Calculated properties

According to r2SCAN+rVV10, Cu3ReCl2F6 (space group No. 12) has a plasma frequency of 0.68 eV, a rms Fermi velocity of 0.90 ×10⁵ m/s, a resistivity times mean free path of 109 ×10⁻¹⁶ Ω m², a lowest plasma frequency of 0.44 eV, a highest plasma frequency of 0.91 eV and a resistivity times mean free path along best axis of 74.4 ×10⁻¹⁶ Ω m².

At the DFT-r2SCAN level, SrPdCuSb2 (space group No. 129) shows a plasma frequency of 4.02 eV, a rms Fermi velocity of 5.91 ×10⁵ m/s, a resistivity times mean free path of 19.4 ×10⁻¹⁶ Ω m², a lowest plasma frequency of 3.44 eV, a highest plasma frequency of 4.29 eV and a resistivity times mean free path along best axis of 17.4 ×10⁻¹⁶ Ω m².

At the DFT-r2SCAN level, CaMgAuGa (space group No. 38) shows a plasma frequency of 4.25 eV, a rms Fermi velocity of 6.51 ×10⁵ m/s, a resistivity times mean free path of 18.9 ×10⁻¹⁶ Ω m², a lowest plasma frequency of 3.74 eV, a highest plasma frequency of 4.51 eV and a resistivity times mean free path along best axis of 16.8 ×10⁻¹⁶ Ω m².

According to DFT-r2SCAN, Pd5AuSe8 (space group No. 216) has a plasma frequency of 2.73 eV, a rms Fermi velocity of 3.48 ×10⁵ m/s and a resistivity times mean free path of 24.5 ×10⁻¹⁶ Ω m².

At the DFT-r2SCAN level, LaAu4In3 (space group No. 166) shows a plasma frequency of 5.26 eV, a rms Fermi velocity of 7.71 ×10⁵ m/s, a resistivity times mean free path of 14.6 ×10⁻¹⁶ Ω m², a lowest plasma frequency of 3.68 eV, a highest plasma frequency of 5.90 eV and a resistivity times mean free path along best axis of 12.2 ×10⁻¹⁶ Ω m².

At the DFT-r2SCAN level, BaSrAgSn (space group No. 216) shows a plasma frequency of 3.39 eV, a rms Fermi velocity of 4.34 ×10⁵ m/s and a resistivity times mean free path of 23.4 ×10⁻¹⁶ Ω m².

At the DFT-r2SCAN level, MgPd2Sb (space group No. 123) shows a plasma frequency of 6.98 eV, a rms Fermi velocity of 9.82 ×10⁵ m/s, a resistivity times mean free path of 10.3 ×10⁻¹⁶ Ω m², a lowest plasma frequency of 6.28 eV, a highest plasma frequency of 8.19 eV and a resistivity times mean free path along best axis of 7.92 ×10⁻¹⁶ Ω m².

According to DFT-r2SCAN, YCrB4-type TmAlB4 has a plasma frequency of 4.08 eV, a rms Fermi velocity of 7.46 ×10⁵ m/s, a resistivity times mean free path of 23.7 ×10⁻¹⁶ Ω m², a lowest plasma frequency of 3.22 eV, a highest plasma frequency of 5.38 eV and a resistivity times mean free path along best axis of 14.7 ×10⁻¹⁶ Ω m².

According to DFT-r2SCAN, La4InSn3 (space group Pmm2) has a plasma frequency of 2.11 eV, a rms Fermi velocity of 2.96 ×10⁵ m/s, a resistivity times mean free path of 36.3 ×10⁻¹⁶ Ω m², a lowest plasma frequency of 0.98 eV, a highest plasma frequency of 3.22 eV and a resistivity times mean free path along best axis of 16.4 ×10⁻¹⁶ Ω m².

At the DFT-r2SCAN level, Y2Pd6Ge (space group No. 164) shows a plasma frequency of 4.28 eV, a rms Fermi velocity of 5.63 ×10⁵ m/s, a resistivity times mean free path of 16.8 ×10⁻¹⁶ Ω m², a lowest plasma frequency of 3.04 eV, a highest plasma frequency of 6.04 eV and a resistivity times mean free path along best axis of 8.67 ×10⁻¹⁶ Ω m².

According to DFT-r2SCAN, Ta3C2 (space group No. 167) has a plasma frequency of 3.92 eV, a rms Fermi velocity of 3.82 ×10⁵ m/s, a resistivity times mean free path of 13.2 ×10⁻¹⁶ Ω m², a lowest plasma frequency of 3.32 eV, a highest plasma frequency of 4.90 eV and a resistivity times mean free path along best axis of 8.66 ×10⁻¹⁶ Ω m².

At the DFT-r2SCAN level, ZrTaNb14 (space group No. 65) shows a plasma frequency of 6.23 eV, a rms Fermi velocity of 4.38 ×10⁵ m/s, a resistivity times mean free path of 6.11 ×10⁻¹⁶ Ω m², a lowest plasma frequency of 5.57 eV, a highest plasma frequency of 7.22 eV and a resistivity times mean free path along best axis of 4.51 ×10⁻¹⁶ Ω m².

At the r2SCAN+U level, FeGaRuO6 (space group No. 163) shows a plasma frequency of 1.44 eV, a rms Fermi velocity of 1.79 ×10⁵ m/s, a resistivity times mean free path of 45.8 ×10⁻¹⁶ Ω m², a lowest plasma frequency of 1.44 eV, a highest plasma frequency of 1.45 eV and a resistivity times mean free path along best axis of 44.1 ×10⁻¹⁶ Ω m².

At the DFT-r2SCAN level, Nb4CoP (space group No. 124) shows a plasma frequency of 2.39 eV, a rms Fermi velocity of 2.12 ×10⁵ m/s, a resistivity times mean free path of 20.4 ×10⁻¹⁶ Ω m², a lowest plasma frequency of 2.27 eV, a highest plasma frequency of 2.60 eV and a resistivity times mean free path along best axis of 17.9 ×10⁻¹⁶ Ω m².

At the DFT-r2SCAN level, Y5Hf3N8 (space group No. 166) shows a plasma frequency of 5.83 eV, a rms Fermi velocity of 9.73 ×10⁵ m/s, a resistivity times mean free path of 14.2 ×10⁻¹⁶ Ω m², a lowest plasma frequency of 5.82 eV, a highest plasma frequency of 5.84 eV and a resistivity times mean free path along best axis of 14.1 ×10⁻¹⁶ Ω m².

According to DFT-r2SCAN, Sc5Ga (space group No. 8) has a plasma frequency of 1.96 eV, a rms Fermi velocity of 2.44 ×10⁵ m/s, a resistivity times mean free path of 34.9 ×10⁻¹⁶ Ω m², a lowest plasma frequency of 0.54 eV, a highest plasma frequency of 3.28 eV and a resistivity times mean free path along best axis of 13.0 ×10⁻¹⁶ Ω m².

At the DFT-r2SCAN level, Y9Mg5Pt4 (space group No. 123) shows a plasma frequency of 2.65 eV, a rms Fermi velocity of 2.95 ×10⁵ m/s, a resistivity times mean free path of 23.0 ×10⁻¹⁶ Ω m², a lowest plasma frequency of 2.27 eV, a highest plasma frequency of 3.26 eV and a resistivity times mean free path along best axis of 16.0 ×10⁻¹⁶ Ω m².

At the DFT-r2SCAN level, MgTiCu4 (space group No. 123) shows a plasma frequency of 3.76 eV, a rms Fermi velocity of 4.10 ×10⁵ m/s, a resistivity times mean free path of 15.3 ×10⁻¹⁶ Ω m², a lowest plasma frequency of 2.36 eV, a highest plasma frequency of 4.30 eV and a resistivity times mean free path along best axis of 11.9 ×10⁻¹⁶ Ω m².

According to DFT-r2SCAN, HfMn6Ga2Sn4 (space group No. 191) has a plasma frequency of 3.69 eV, a rms Fermi velocity of 4.44 ×10⁵ m/s, a resistivity times mean free path of 18.8 ×10⁻¹⁶ Ω m², a lowest plasma frequency of 3.34 eV, a highest plasma frequency of 3.86 eV and a resistivity times mean free path along best axis of 16.5 ×10⁻¹⁶ Ω m².

According to DFT-r2SCAN, ThMgSn (space group No. 139) has a plasma frequency of 3.37 eV, a rms Fermi velocity of 5.66 ×10⁵ m/s, a resistivity times mean free path of 25.1 ×10⁻¹⁶ Ω m², a lowest plasma frequency of 2.29 eV, a highest plasma frequency of 3.79 eV and a resistivity times mean free path along best axis of 19.8 ×10⁻¹⁶ Ω m².

According to DFT-r2SCAN, Sc3Ag2In (space group P4/mmm) has a plasma frequency of 4.04 eV, a rms Fermi velocity of 4.24 ×10⁵ m/s, a resistivity times mean free path of 13.6 ×10⁻¹⁶ Ω m², a lowest plasma frequency of 3.58 eV, a highest plasma frequency of 4.25 eV and a resistivity times mean free path along best axis of 12.6 ×10⁻¹⁶ Ω m².

At the DFT-r2SCAN level, NiPt (space group No. 63) shows a plasma frequency of 5.87 eV, a rms Fermi velocity of 4.21 ×10⁵ m/s, a resistivity times mean free path of 8.10 ×10⁻¹⁶ Ω m², a lowest plasma frequency of 5.00 eV, a highest plasma frequency of 6.72 eV and a resistivity times mean free path along best axis of 6.27 ×10⁻¹⁶ Ω m².

According to DFT-r2SCAN, Ca3Ir2Si4 (space group No. 12) has a plasma frequency of 3.12 eV, a rms Fermi velocity of 4.04 ×10⁵ m/s, a resistivity times mean free path of 21.7 ×10⁻¹⁶ Ω m², a lowest plasma frequency of 2.17 eV, a highest plasma frequency of 3.78 eV and a resistivity times mean free path along best axis of 15.5 ×10⁻¹⁶ Ω m².

According to DFT-r2SCAN, Zr4GeC3 (space group No. 194) has a plasma frequency of 4.31 eV, a rms Fermi velocity of 6.58 ×10⁵ m/s, a resistivity times mean free path of 18.4 ×10⁻¹⁶ Ω m², a lowest plasma frequency of 4.14 eV, a highest plasma frequency of 4.39 eV and a resistivity times mean free path along best axis of 17.4 ×10⁻¹⁶ Ω m².

According to DFT-r2SCAN, ScZrCu2Sn2 (space group No. 156) has a plasma frequency of 2.64 eV, a rms Fermi velocity of 3.40 ×10⁵ m/s, a resistivity times mean free path of 24.4 ×10⁻¹⁶ Ω m², a lowest plasma frequency of 2.60 eV, a highest plasma frequency of 2.73 eV and a resistivity times mean free path along best axis of 21.9 ×10⁻¹⁶ Ω m².

At the DFT-r2SCAN level, Zr5Ge3N (space group No. 193) shows a plasma frequency of 2.61 eV, a rms Fermi velocity of 3.41 ×10⁵ m/s, a resistivity times mean free path of 26.3 ×10⁻¹⁶ Ω m², a lowest plasma frequency of 2.15 eV, a highest plasma frequency of 3.36 eV and a resistivity times mean free path along best axis of 17.6 ×10⁻¹⁶ Ω m².

According to DFT-r2SCAN, Rh2ZrAl (space group No. 225) has a plasma frequency of 4.34 eV, a rms Fermi velocity of 3.56 ×10⁵ m/s and a resistivity times mean free path of 10.7 ×10⁻¹⁶ Ω m².

At the DFT-r2SCAN level, Sr3Ir2Ge4 (space group No. 12) shows a plasma frequency of 2.78 eV, a rms Fermi velocity of 3.68 ×10⁵ m/s, a resistivity times mean free path of 25.1 ×10⁻¹⁶ Ω m², a lowest plasma frequency of 2.31 eV, a highest plasma frequency of 3.02 eV and a resistivity times mean free path along best axis of 21.8 ×10⁻¹⁶ Ω m².

According to DFT-r2SCAN, Ru3P2 (space group No. 164) has a plasma frequency of 5.33 eV, a rms Fermi velocity of 5.90 ×10⁵ m/s, a resistivity times mean free path of 10.6 ×10⁻¹⁶ Ω m², a lowest plasma frequency of 4.74 eV, a highest plasma frequency of 5.60 eV and a resistivity times mean free path along best axis of 9.69 ×10⁻¹⁶ Ω m².

According to DFT-r2SCAN, Ta14NbAl (space group Cmmm) has a plasma frequency of 4.59 eV, a rms Fermi velocity of 3.64 ×10⁵ m/s, a resistivity times mean free path of 9.20 ×10⁻¹⁶ Ω m², a lowest plasma frequency of 3.62 eV, a highest plasma frequency of 5.81 eV and a resistivity times mean free path along best axis of 5.76 ×10⁻¹⁶ Ω m².

At the DFT-r2SCAN level, BaNi5Sn2 (space group No. 71) shows a plasma frequency of 3.20 eV, a rms Fermi velocity of 2.71 ×10⁵ m/s, a resistivity times mean free path of 14.9 ×10⁻¹⁶ Ω m², a lowest plasma frequency of 2.93 eV, a highest plasma frequency of 3.41 eV and a resistivity times mean free path along best axis of 12.7 ×10⁻¹⁶ Ω m².

At the DFT-r2SCAN level, FeRhIr2 (space group I4/mmm) shows a plasma frequency of 5.70 eV, a rms Fermi velocity of 4.88 ×10⁵ m/s, a resistivity times mean free path of 8.09 ×10⁻¹⁶ Ω m², a lowest plasma frequency of 5.13 eV, a highest plasma frequency of 5.96 eV and a resistivity times mean free path along best axis of 7.91 ×10⁻¹⁶ Ω m².